Simulation summary

Mn3PtAs [P-4m2]
functional: HSE06 hybrid DFT
net moment: 0.00 μB/formula unit

Sc3Hf2Co2Pd4In2Sb3 [I-4m2]
functional: r2SCAN+rVV10
net moment: 0.00 μB/formula unit

S<sub>3</sub>Zr<sub>2</sub> [No. 11]
functional: r2SCAN meta-GGA
net moment: 0.00 μB/formula unit

AsAu<sub>2</sub>CaTe [No. 156]
functional: r2SCAN meta-GGA
net moment: 0.00 μB/formula unit

Li4Ru [I4/m]
functional: r2SCAN meta-GGA
net moment: 0.00 μB/formula unit

Sr3Cr2O8 [C2]
functional: r2SCAN+U
net moment: 2.00 μB/formula unit

P<sub>2</sub>Se<sub>6</sub>Sn<sub>2</sub> [No. 14]
functional: r2SCAN+rVV10
net moment: 0.00 μB/formula unit

Cr3C14Te6 [P-3]
functional: r2SCAN meta-GGA
remark: the magnetic order is undecided
net moment: 7.66 μB/formula unit

Ba<sub>3</sub>Fe<sub>2</sub>O<sub>6</sub> [No. 2]
functional: r2SCAN+U
net moment: 0.00 μB/formula unit

AgBrHgS [No. 51]
functional: r2SCAN+rVV10
net moment: 0.00 μB/formula unit

AlCdLiTe<sub>3</sub> [No. 20]
functional: r2SCAN+rVV10
net moment: 0.00 μB/formula unit

KTiSe2 [R3m]
functional: DFT (PBEsol)
remark: another spin order may be lower
net moment: 0.85 μB/formula unit

BeSiTeZr<sub>2</sub> [No. 187]
functional: r2SCAN meta-GGA
net moment: 0.00 μB/formula unit

Mn2Pd4InPb [R-3m]
functional: r2SCAN meta-GGA
remark: another spin order may be lower
net moment: 8.90 μB/formula unit

Ca5Si7 [Cmcm]
functional: vdW-DF-cx
net moment: 0.00 μB/formula unit

F<sub>3</sub>W [No. 167]
functional: r2SCAN+U
net moment: 0.00 μB/formula unit